First-principles data

[DFT-PBEsol] YSc5WO12 (space group P1), -1% biaxial strain in the (001) plane: lowest q = 0 optical phonon frequency ν_opt (minus sign if imaginary) = 128.2 cm⁻¹, average high-frequency dielectric constant = 5.162, static refractive index n(0) averaged over directions = 2.272
[DFT-PBEsol] InAg4La (space group #65): lowest q = 0 optical phonon frequency ν_opt (minus sign if imaginary) = 35.79 cm⁻¹, electron-phonon coupling constant λ = 0.375, electron mean free path at room temperature = 7.205 nm
[DFT-PBEsol] Sn2GeSi5 (space group #156): lowest q = 0 optical phonon frequency ν_opt (minus sign if imaginary) = 44.71 cm⁻¹
[DFT-r2SCAN] Rh4ZrHf (space group #216): lowest q = 0 optical phonon frequency ν_opt (minus sign if imaginary) = -96.80 cm⁻¹
[DFT-r2SCAN] Ni3W (space group #221): lowest q = 0 optical phonon frequency ν_opt (minus sign if imaginary) = 152.9 cm⁻¹
[HSE06+D3(BJ)] V3WS8 (space group #187), using the WMo3S8 cell parameters: lowest q = 0 optical phonon frequency ν_opt (minus sign if imaginary) = 23.13 cm⁻¹
[rVV10] HgCN2 (mercuric cyanamide) (space group #14): lowest q = 0 optical phonon frequency ν_opt (minus sign if imaginary) = 31.64 cm⁻¹
[MACE-MPA-0 (machine-learned potential)] Zn7CdSe8 (space group #156): lowest q = 0 optical phonon frequency ν_opt (minus sign if imaginary) = 22.33 cm⁻¹
[sX-LDA] Xe (xenon) (space group #194), under 4.5 GPa: lowest q = 0 optical phonon frequency ν_opt (minus sign if imaginary) = 45.97 cm⁻¹
[MACE-MPA-0 (machine-learned potential)] Cd2GeO4 (cadmium orthogermanate) (space group #121): lowest q = 0 optical phonon frequency ν_opt (minus sign if imaginary) = 82.88 cm⁻¹
[HISS+SOC] Ag2Ba2SeTeBr2 (space group #99): lowest q = 0 optical phonon frequency ν_opt (minus sign if imaginary) = 23.86 cm⁻¹
[DFT-HSE06] CoNiCuAl2 (space group P3m1): lowest q = 0 optical phonon frequency ν_opt (minus sign if imaginary) = 162.7 cm⁻¹